DFT results

Task: estimate the DFT-r2SCAN result for Li2Ag4InGa (P4/mmm).
Answer: interband ε2 (0.5 eV) 37, interband ε2 (0.75 eV) 30, interband ε2 (1 eV) 20, interband ε2 (1.25 eV) 7.7, interband ε2 (1.5 eV) 4.0 and interband ε2 (2 eV) 1.7

Q: What does DFT-r2SCAN give for Si$_2$(CN$_2$)N$_2$ (Aea2) (remark: signs depend on the cell's orientation)?
A: The second-harmonic coefficient (d32) is 1.02 pm/V, the second-harmonic coefficient (d31) is 0.49 pm/V and the second-harmonic coefficient (d33) is -0.34 pm/V.

Q: What does DD-RSH-CAM give for a P vacancy (V$_\text{P}$) in Na$_3$BP$_2$ (P2$_1$/c) (site 4e at 0.45 0.06 0.73) (remark: further charges may be stable)?
A: The transition level above valence band (+1/0) is 2.25 eV, the transition level below conduction band (+1/0) is 1.02 eV, the transition level above valence band (0/-1) is 2.79 eV, the transition level below conduction band (0/-1) is 0.49 eV, the transition level above valence band (-1/-2) is 3.18 eV and the transition level below conduction band (-1/-2) is 0.09 eV.

Q: What does DFT-r2SCAN give for BaAuGe$_2$ (Cmcm)?
A: The electrons per atom (filled shells, Ba 5p) is 6.0, the band centre from the Fermi level (filled shells, Ba 5p) is -13.50 eV, the electrons per atom (filled shells, Au 5d) is 9.6, the band centre from the Fermi level (filled shells, Au 5d) is -5.11 eV, the electrons per atom (filled shells, Ge 4s) is 1.6 and the band centre from the Fermi level (filled shells, Ge 4s) is -8.26 eV.

Q: What does HSE06 + SOC give for p-type conduction in CuAu-ordered CuInS$_2$?
A: The highest power factor over relaxation time (300 K) is 16 ×10¹⁰ W/(m K² s), the highest power factor over relaxation time (600 K) is 43 ×10¹⁰ W/(m K² s) and the highest power factor over relaxation time (900 K) is 75 ×10¹⁰ W/(m K² s).

Task: estimate the DFT-PBEsol result for TaPdSi (Pnma).
Answer: formation energy -0.7 eV/atom

Q: What does DFT-r2SCAN give for HfZrFe$_2$ (P4/mmm)?
A: The reflectance (450 nm) is 50 %, the reflectance (550 nm) is 51 %, the reflectance (633 nm) is 54 % and the reflectance (650 nm) is 54 %.

Task: estimate the r²SCAN+rVV10 result for K5BaNbAs4 (Cc).
Answer: energy above hull 0.0 meV/atom, cohesive energy 3.15 eV/atom and density 3.22 g/cm³

Task: estimate the DFT-r2SCAN result for a Mg–Ta defect pair (Mg$_\text{Hf}$–Ta$_\text{Hf}$) in HfO$_2$ (Pca2$_1$) (remark: some electrons of Mg_Hf–Ta_Hf(-5) may be the host's own; Mg_Hf–Ta_Hf(-5) may not be converged; some electrons of Ta_Hf(-3) may be the host's own).
Answer: binding energy (positive if they attract) (Mg_Hf(-2) + Ta_Hf(-3) → Mg_Hf–Ta_Hf(-5)) -0.62 eV

Task: estimate the DFT-r2SCAN result for La$_3$Pt$_4$Ge$_2$ (C2/m).
Answer: permittivity at 633 nm (ε1) -5.2 and permittivity at 633 nm (ε2) 14

Task: estimate the DFT-r2SCAN result for YC12 (Fm-3m) (on the lattice of YB12).
Answer: mean distance to the nearest neighbour 1.581 Å and mean distance from the C site to its 5 nearest neighbours 1.822 Å

Q: What does DFT-HSE06 give for N on B's site next to interstitial H in h-BN (P63/mmc) (remark: some electrons of N_B–H_i(-3) may be the host's own; N_B–H_i(-3) may not be converged)?
A: The transition level above valence band (-2/-3) is 5.05 eV and the transition level below conduction band (-2/-3) is 0.51 eV.

Q: What does DFT-r2SCAN give for a Zr$_5$Si$_3$(111) slab (I4/mcm)?
A: The work function is 3.9 eV.

Q: What does SevenNet-0 (machine-learned potential) give for Sr$_3$PbSb$_2$O (I4mm)?
A: The formation energy is -1.3 eV/atom.

Task: estimate the DFT (LDA) result for neutral P on the As site (P$_\text{As}$) (site 3 of 4) in In$_7$PAs$_4$Sb$_2$ (P1) (28-atom cell, from the pure elements) (remark: doubtful: it includes the strain energy of another functional's geometry).
Answer: formation energy 0.1 eV

Task: estimate the r²SCAN+rVV10 result for SrF$_2$ (110) (Fm-3m) deposited on ScAlN$_2$ (010) (Pmc2$_1$) [wurtzite (10-10)].
Answer: work of separation 1.17 J/m², shortest distance across 2.11 Å and interface dipole -0.31 eV

Q: What does r²SCAN with hybrid band edges give for Ca$_2$Y$_2$O$_5$ on a 4H-SiC substrate (remark: a learned potential made the glass; this method failed a lab check: barrier for electrons)?
A: The electron barrier is -0.136 eV.

Q: What does DFT-r2SCAN give for a GaTiTaO$_6$(100) slab (P4$_2$nm)?
A: The surface energy is 1.1 J/m2.

Q: What does DFT (LDA) give for CdBiI (P2$_1$/m)?
A: The volume is 34 Å³/atom.

Task: estimate the r²SCAN+rVV10 result for Pd$_2$ZrTe$_3$ (P2$_1$/m).
Answer: mean Bader basin volume (Pd) 19.5 Å³, mean Bader basin volume (Zr) 14.5 Å³ and mean Bader basin volume (Te) 33.6 Å³

Task: estimate the PET-MAD-S 1.6 (machine-learned potential) result for Zr$_2$Au$_4$Ag$_3$ (C2/m).
Answer: volume 18 Å³/atom

Task: estimate the DFT-r2SCAN result for Ba$_2$Pt$_4$CuGe$_3$ (P-4m2).
Answer: field gradient Vzz (Ba) 1.86 ×10²¹ V/m², field gradient's asymmetry (Ba) 0.69, quadrupole coupling size (Ba) 10.6 MHz, highest NQR line (Ba) 5.71 MHz, field gradient Vzz (Cu) 1.36 ×10²¹ V/m² and field gradient's asymmetry (Cu) 0.00

Task: estimate the r²SCAN+rVV10 result for YNpCl6 (C2).
Answer: other spins edge below the valence band top 2.67 eV and other spins edge above the conduction band bottom 0.66 eV

Q: What does DFT-r2SCAN give for Nb2OsB2 (P4/mnc)?
A: The formation energy is -0.7 eV/atom.